Simulation summary

Crystal & Space group & Method & E$_{form}$ [eV/atom] \\
\hline
TaSnYb$_2$O$_6$ & C2/m & r²SCAN & -2.81 \\
AuCuGe & I$\bar{4}$m2 & r²SCAN & 0.06 \\
RbAs$_2$F$_7$ & P1 & r²SCAN & -2.44 \\
Rh2GaP & P21/c & r²SCAN & -0.74 \\